First-principles data

crystal, space group, functional, result
Nb4C3N, Pmm2, PET-OMat-S (machine-learned potential), cell volume V 92.78 Å³; number of formula units Z 1; volume per atom 11.60 Å³
Ca2PtIn, Fm-3m, r2SCAN, cell volume V 382.7 Å³; number of formula units Z 4; volume per atom 23.92 Å³
Ba3Hf2S7, I4/mmm, r²SCAN+rVV10, unit cell volume (Z = 2) 626.9 Å³
VTi3C3N, R3m, PBEsol, cell volume V (hexagonal axes) 226.3 Å³; number of atoms in the cell 24; volume per atom 9.429 Å³
RbSr4BiCu2O8, P-1, r2SCAN, unit cell volume 516.8 Å³; number of formula units Z 2; volume per atom 16.15 Å³
Rb2MnBr4, I4/mmm, r²SCAN+rVV10, volume of the conventional unit cell (14 atoms) 471.0 Å³
CaLaReC2, Pnma, r2SCAN, unit cell volume (20 atoms) 375.8 Å³
SrPt(BO3)2, R-3, r2SCAN, volume of the unit cell (hexagonal axes) 345.9 Å³; number of formula units Z 3